With GAM, we obtain for HgMg2BN3 (space group P63/mmc, hexagonal) a unit cell volume (14 atoms) of 208.5 Å³ and a volume per atom of 14.89 Å³.
With r²SCAN, we obtain for Zn2MgSr (space group P63/mmc, hexagonal) a volume of the conventional unit cell of 202.2 Å³ and a number of atoms in the cell of 8.